DFT results

r²SCAN+U predicts that MgTi2(PO4)3 in R-3c has an E_hull of 11 meV atom⁻¹ and a volumetric mass density of 3.07 g/cm^3.
r²SCAN+rVV10 gives C8H5NO3 in P21/c an E_hull of 441 meV atom⁻¹, a cohesion energy of 5.23 eV atom⁻¹ and a volumetric mass density of 1.60 g/cm^3.
r²SCAN+rVV10 gives Nb2S2IBr in Imm2 an E_hull of 17 meV atom⁻¹, a cohesion energy of 4.92 eV atom⁻¹, a volumetric mass density of 5.30 g/cm^3 and a formation energy E_f calculated with spin–orbit coupling (SOC) of -1.142 eV atom⁻¹.
DFT (r2SCAN) gives Ca2CoReO6 in P21/c an E_hull of 0.0 meV atom⁻¹, a cohesion energy of 5.69 eV atom⁻¹, a volumetric mass density of 6.14 g/cm^3 and a formation energy E_f calculated with spin–orbit coupling (SOC) of -2.338 eV atom⁻¹.
r²SCAN+rVV10 gives RbPaOS2 in P21/m an E_hull of 56 meV atom⁻¹, a cohesion energy of 5.64 eV atom⁻¹, a volumetric mass density of 4.86 g/cm^3 and a formation energy E_f calculated with spin–orbit coupling (SOC) of -2.314 eV atom⁻¹.
r²SCAN+rVV10 gives C10H13ClN4O3 in P-1 an E_hull of 187 meV atom⁻¹, a cohesion energy of 4.74 eV atom⁻¹ and a volumetric mass density of 1.67 g/cm^3.
r²SCAN+U+rVV10 gives Cu3(SeO3)2I2 in C2/m an E_hull of 38 meV atom⁻¹, a volumetric mass density of 4.81 g/cm^3 and a formation energy E_f calculated with spin–orbit coupling (SOC) of -0.691 eV atom⁻¹.
r²SCAN+U gives ZnMnSi4O10 in P4/ncc an E_hull of 67 meV atom⁻¹ and a volumetric mass density of 3.33 g/cm^3.